Computed values

At the r2SCAN meta-GGA level, monoclinic Rb2Pt(H2O2)(CN)4 (C2/c) shows an elastic constant (C46) of 0.3 GPa. According to r2SCAN+rVV10, triclinic C11H8O4 (P-1) has an elastic constant (C11) of 16.1 GPa, an elastic constant (C12) of 12.0 GPa, an elastic constant (C13) of 6.8 GPa, an elastic constant (C22) of 19.1 GPa, an elastic constant (C23) of 12.2 GPa and an elastic constant (C33) of 28.4 GPa. According to r2SCAN+rVV10, kingite (Al3(PO4)2F3·7H2O) has an elastic constant (C45) of -4.6 GPa, an elastic constant (C46) of -2.6 GPa and an elastic constant (C56) of -5.5 GPa. According to r2SCAN meta-GGA, monoclinic TaP2O7 (P21) has an elastic constant (C11) of 161 GPa, an elastic constant (C12) of 69.8 GPa, an elastic constant (C13) of 54.4 GPa, an elastic constant (C22) of 112 GPa, an elastic constant (C23) of 72.9 GPa and an elastic constant (C33) of 81.7 GPa. At the r2SCAN meta-GGA level, monoclinic Mg8RuGa2 (C2/m) shows an elastic constant (C44) of 41.7 GPa, an elastic constant (C66) of 26.7 GPa, an elastic constant (C15) of -7.0 GPa and an elastic constant (C35) of 8.1 GPa. At the r2SCAN+rVV10 level, Ba6AsP3 (R3) shows an elastic constant (C11) of 47.8 GPa, an elastic constant (C12) of 29.0 GPa, an elastic constant (C13) of 21.6 GPa, an elastic constant (C33) of 33.2 GPa, an elastic constant (C44) of 8.9 GPa and an elastic constant (C14) of 0.7 GPa. At the r2SCAN meta-GGA level, AgIn (P21/m) shows an elastic constant (C44) of 25.3 GPa, an elastic constant (C55) of 6.9 GPa, an elastic constant (C66) of 18.4 GPa, an elastic constant (C15) of 3.1 GPa, an elastic constant (C25) of -3.2 GPa and an elastic constant (C35) of 3.1 GPa. According to r2SCAN meta-GGA, orthorhombic K2Na3InO4 (Pnnm) has an elastic constant (C11) of 77.1 GPa, an elastic constant (C12) of 21.1 GPa, an elastic constant (C13) of 41.7 GPa, an elastic constant (C22) of 79.2 GPa, an elastic constant (C23) of 37.4 GPa and an elastic constant (C33) of 93.2 GPa. At the r2SCAN meta-GGA level, tetragonal ordered VW0.2Mo0.8 (P4/mmm) shows an elastic constant (C11) of 401 GPa, an elastic constant (C12) of 162 GPa, an elastic constant (C13) of 163 GPa, an elastic constant (C33) of 399 GPa, an elastic constant (C44) of 41.9 GPa and an elastic constant (C66) of 43.5 GPa. According to r2SCAN meta-GGA, orthorhombic La6Y5Sc (Immm) has an elastic constant (C11) of 54.4 GPa, an elastic constant (C12) of 28.4 GPa, an elastic constant (C13) of 12.3 GPa, an elastic constant (C22) of 41.5 GPa, an elastic constant (C23) of 28.4 GPa and an elastic constant (C33) of 55.5 GPa. According to r2SCAN meta-GGA, monoclinic TiNb3Mn8 (Cm) has an elastic constant (C44) of 87.0 GPa, an elastic constant (C55) of 86.6 GPa, an elastic constant (C66) of 96.5 GPa, an elastic constant (C15) of 3.9 GPa, an elastic constant (C25) of 2.6 GPa and an elastic constant (C35) of -0.7 GPa. At the r2SCAN meta-GGA level, monoclinic Bi7Ta3O18 (C2/m) shows an elastic constant (C44) of 61.6 GPa, an elastic constant (C55) of 45.0 GPa, an elastic constant (C66) of 44.4 GPa, an elastic constant (C15) of 39.9 GPa, an elastic constant (C25) of 19.1 GPa and an elastic constant (C35) of 15.1 GPa. At the r2SCAN meta-GGA level, orthorhombic ordered SrGe0.25Si0.75 (Pmm2) shows an elastic constant (C44) of 30.3 GPa, an elastic constant (C55) of 28.1 GPa and an elastic constant (C66) of 48.3 GPa. At the r2SCAN meta-GGA level, triclinic CsRe(H3PO4)(HPO4)2 (P-1) shows an elastic constant (C45) of 0.3 GPa, an elastic constant (C46) of -2.8 GPa and an elastic constant (C56) of 2.0 GPa. At the r2SCAN+U level, tetragonal SrLa2Cr2O7 (I4/mmm) shows an elastic constant (C11) of 318 GPa, an elastic constant (C12) of 77.9 GPa, an elastic constant (C13) of 105 GPa, an elastic constant (C33) of 301 GPa, an elastic constant (C44) of 87.5 GPa and an elastic constant (C66) of 85.0 GPa. At the r2SCAN+rVV10 level, tetragonal Sr3SnTe4 (P4/mmm) shows an elastic constant (C11) of 69.8 GPa, an elastic constant (C12) of 36.9 GPa, an elastic constant (C13) of 9.7 GPa, an elastic constant (C33) of 94.6 GPa, an elastic constant (C44) of 13.8 GPa and an elastic constant (C66) of 44.1 GPa.